First-principles data

Nb$_2$Sn$_2$O$_7$(100) [C2/c] by r²SCAN+rVV10 => specific surface energy 0.72 J m⁻²
CrFeTe$_4$ [P2/m] by r²SCAN+rVV10 => ρλ product along the least favorable axis 57.2 ×10⁻¹⁶ Ω m²
cubic Y$_2$O$_3$ [Ia$\bar{3}$], Al$_\text{Y}$–Ge$_\text{Y}$ pair by HSE (remark: the host may rearrange around Al_Y–Ge_Y(+3)) => M$_{tot}$ (q = +3) 2 Bohr magnetons
SnZn$_3$Na$_2$P$_4$ [Cm] by r²SCAN => average electron effective mass 0.19 m₀
La2SnSi2 [Cmmm] by r²SCAN => La-5d N(E$_F$) per eV per La atom 0.59, La-4f N(E$_F$) per eV per La atom 0.12, Sn-5s N(E$_F$) per eV per Sn atom 0.063, Sn-5p N(E$_F$) per eV per Sn atom 0.66, Si-3p N(E$_F$) per eV per Si atom 0.20
Al$_4$Cu$_5$ [I4/mmm] by r²SCAN => shear modulus 51.0 GPa, Young modulus 136 GPa, Poisson ratio 0.33, ρ$_{calc}$ 6.11 g/cm3, bulk modulus B 133 GPa, universal elastic anisotropy index 0.16
Pd$_{15}$Mg$_4$Te [P4/mmm] by r²SCAN => plasma frequency 3.54 eV, Fermi-surface rms average of v$_F$ 3.05 ×10⁵ m/s, ρ$_0$ × λ 15.2 ×10⁻¹⁶ Ω m², smallest intraband plasma frequency 3.09 eV, Drude plasma energy (maximum over directions) 3.74 eV, resistivity scaling figure of merit ρλ for the best axis 13.4 ×10⁻¹⁶ Ω m²
WVZn$_2$O$_6$ [P2$_1$/c] by r²SCAN+U => average spin moment m$_s$ per V site including the moments it induces 2 Bohr magnetons, average spin moment m$_s$ per W site including the moments it induces 1 Bohr magnetons